a-Ge0.21Sb0.25Se0.54 by r2SCAN+rVV10 (remark: a learned potential made the glass) => specific heat capacity in the harmonic approximation at 100 K 0.207 J/(g K), specific heat capacity in the harmonic approximation at 150 K 0.241 J/(g K), specific heat capacity in the harmonic approximation at 200 K 0.257 J/(g K), specific heat capacity in the harmonic approximation at 250 K 0.266 J/(g K), specific heat capacity in the harmonic approximation at 300 K 0.270 J/(g K), specific heat capacity in the harmonic approximation at 400 K 0.275 J/(g K)